Calculated properties

[PBE] LuAlO₃ (space group No. 161): volume of the unit cell (hexagonal axes) = 309.4 Å³, number of atoms in the cell = 30, volume per atom = 10.31 Å³
[revPBE] α-KHF2 (space group I4/mcm): volume of the unit cell = 244.2 Å³, number of formula units Z = 4
[PBEsol+U] SrHf3O6 (space group P4/mmm): volume of the unit cell = 133.6 Å³, number of formula units Z = 1, volume per atom = 13.36 Å³
[SCAN] LiSbO3 (space group R-3): volume of the unit cell (hexagonal axes, 30 atoms) = 336.1 Å³
[LAK] Mg₂SnSe₄ (space group No. 227): volume of the unit cell (Z = 8) = 1422 Å³, volume per atom = 25.40 Å³
[r2SCAN] Tl2BiSbTe4 (space group C2/m): volume of the unit cell (16 atoms) = 558.7 Å³, volume per atom = 34.92 Å³
[r2SCAN] CdSn2As2 (space group R-3m): volume of the unit cell (hexagonal axes, 15 atoms) = 370.2 Å³
[WC] Hg₂Mg₃S₄Se (space group No. 160): volume of the unit cell (hexagonal axes, 30 atoms) = 750.7 Å³
[r2SCAN+rVV10] Sr2MnSn2O8 (space group C2/m): volume of the unit cell = 359.1 Å³, number of atoms in the cell = 26
[revPBE] LiSrAl3N4 (space group P-1): volume of the unit cell (36 atoms) = 430.6 Å³
[r2SCAN] TaPtSi (space group No. 62): volume of the unit cell (12 atoms) = 181.4 Å³
[r2SCANh] NaNb₃O₅F₆ (space group No. 15): volume of the unit cell (60 atoms) = 910.2 Å³, volume per atom = 15.17 Å³
[r2SCANh] TlBO₃ (space group No. 167): volume of the unit cell (hexagonal axes, Z = 6) = 341.7 Å³
[r2SCAN] MgNiSn (space group No. 62): volume of the unit cell = 221.5 Å³, number of formula units Z = 4
[r2SCAN] CrPd₉Ga₂ (space group No. 123): volume of the unit cell = 176.0 Å³, number of atoms in the cell = 12, volume per atom = 14.67 Å³
[PBEsol] Ti₃Ru₃C₂N₄ (space group No. 156): volume of the unit cell = 117.8 Å³, number of atoms in the cell = 12
[PBEsol] HfTi₃WC₅ (space group No. 160): volume of the unit cell (hexagonal axes, Z = 3) = 312.6 Å³
[PET-OMAD-S (machine-learned potential)] HfTe2 (space group Fd-3m): volume of the unit cell (Z = 16) = 1410 Å³, volume per atom = 29.37 Å³
[LDA] RbKNaCuF₆ (space group No. 216): volume of the unit cell = 531.5 Å³, number of formula units Z = 4
[r2SCAN] Sr₂InAlO₅ (space group No. 2): volume of the unit cell = 506.2 Å³, number of formula units Z = 4, volume per atom = 14.06 Å³
[rev-vdW-DF2] Al₂SnIBr₅ (space group No. 1): volume of the unit cell (Z = 1) = 306.0 Å³, volume per atom = 34.00 Å³
[PBEsol] In₃N₂As (space group No. 44): volume of the unit cell (12 atoms) = 225.9 Å³
[PET-MAD-S 1.6 (machine-learned potential)] LiCuP₂ (space group No. 12): volume of the unit cell (8 atoms) = 142.8 Å³
[PET-OMat-S (machine-learned potential)] TaV2Ni6Hg3 (space group Cmmm): volume of the unit cell (Z = 2) = 346.4 Å³, volume per atom = 14.43 Å³
[PBEsol] Pb₂CGe (space group No. 156): volume of the unit cell (Z = 2) = 175.4 Å³
[r2SCAN+rVV10] K₃As (space group No. 185): volume of the unit cell = 870.7 Å³, number of formula units Z = 6
[LDA] Cd₂Mg₂S₃Te (space group No. 156): volume of the unit cell = 198.1 Å³, number of formula units Z = 1
[r2SCAN] BaO₂ (space group No. 15): volume of the unit cell (12 atoms) = 199.0 Å³, volume per atom = 16.58 Å³
[r2SCAN] La2Ni8InGa (space group P-6m2): volume of the unit cell = 184.8 Å³, number of formula units Z = 1, volume per atom = 15.40 Å³
[r2SCAN-L] L10 TaIr: volume of the unit cell = 32.16 Å³, number of formula units Z = 1
[PBEsol+D3] LiAgSO₄ (space group No. 82): volume of the unit cell (14 atoms) = 191.8 Å³
[PBE] hcp Mg: volume of the unit cell = 45.62 Å³, number of atoms in the cell = 2, volume per atom = 22.81 Å³